Calculated properties

DFT-PBEsol run on Ta8CuAuGa2 [P4212, no. 90], superlattice, 2/2 stacking finished: mean atomic volume = 16.7 A^3/atom
DFT-r2SCAN run on Ca2PtSn2 [C2/m] finished: real part ε1 of the complex permittivity for 633 nm light = 0.43, absorptive part ε2 of the complex permittivity for 633 nm light = 14
r2SCAN+rVV10 run on Ca2La4Bi3N2 [I4/mmm, no. 139] finished: ε2^inter(0.5 eV) = 5.7, ε2^inter(0.75 eV) = 0.79, ε2^inter(1 eV) = 1.2, ε2^inter(1.25 eV) = 5.3, ε2^inter(1.5 eV) = 5.1, ε2^inter(2 eV) = 6.5
DFT-r2SCAN run on Re12B18H [P31m, no. 157], spin-restricted finished: density ρ = 13.80 g/cm3, cohesive energy of the solid = 6.96 eV per atom, DOS(EF) = 0.273 per eV per atom
DFT-PBEsol run on Zr3C2As [P63/mmc], on the lattice of Ti3C2As finished: DOS within ~0.4 eV of EF = 0.340 states/eV per atom
DFT-r2SCAN run on Y2PdAg3 [Pmm2, no. 25] finished: unscreened plasma energy of the conduction electrons = 4.77 eV, smallest eigenvalue of the unscreened plasma frequency tensor = 3.71 eV, lowest plasmon energy = 10.43 eV, plasmonic FOM (−Re ε/Im ε) at 633 nm = 1.0, αs (opaque sample) = 34 %, daylight transmittance of a 10 nm film = 43 %
DFT-r2SCAN run on MgPdCuAl [F-43m, no. 216] finished: L* (CIELAB colour) = 73, redness (a*) = 31, CIELAB yellow-blue coordinate b* = 3, chroma (C*ab) = 31
DFT-r2SCAN run on Cu2MnSnO4 [P2/m, no. 10] finished: net magnetic moment μ = 0.00 μ_B/atom
r2SCAN+rVV10 and r2SCAN run on BaP [P-62m, no. 189] (remark: signs depend on the cell's orientation) finished: piezoelectric stress coefficient e11 = -0.11 C/m²
DFT-HSE06 run on wurtzite GaN [P63mc], As on N's site next to a vacancy of Ga (remark: As_N–v_Ga can rearrange into a lower defect) finished: ε(-/2-) − Ev = 2.51 eV, Ec − ε(-/2-) = 0.69 eV, ε(2-/3-) − Ev = 3.02 eV, Ec − ε(2-/3-) = 0.18 eV
DFT-r2SCAN run on CaYRhPt [P4mm, no. 99] (remark: metallic, and in good metals electrons carry most of the heat) finished: ratio of bulk modulus to shear modulus = 2.58, vl = 3.94 km s⁻¹, transverse sound velocity = 1.99 km s⁻¹, vm = 2.23 km s⁻¹, Debye temperature (ΘD) = 243 K, κ_min = 0.59 W/(m·K)
r2SCAN, from the Fermi surface run on Zr2S [Pnnm, no. 58] finished: mean plasma frequency = 1.96 eV
DFT (LDA) run on SrPdF6 [Fm-3m, no. 225], (001)-plane biaxial strain: +3% finished: strain energy per atom = 13.93 meV per atom, mean biaxial stress (tension positive) = 3.922 GPa
DFT-r2SCAN run on Sr3Ni4Cu4 [I-43m] finished: real part ε1 of the complex permittivity for 633 nm light = -4.9, absorptive part ε2 of the complex permittivity for 633 nm light = 16
DFT-HSE06 run on cubic yttrium(III) oxide [Ia-3, no. 206], F_O-Si_Y associate finished: metastable ε(2+/+) − Ev = 4.63 eV, metastable Ec − ε(2+/+) = 1.03 eV, metastable ε(+/0) − Ev = 3.94 eV, metastable Ec − ε(+/0) = 1.72 eV
r2SCAN+rVV10 run on Ba8As5O [I-4, no. 82] finished: resistivity × MFP, worst axis = 88.2 ×10⁻¹⁶ Ω m²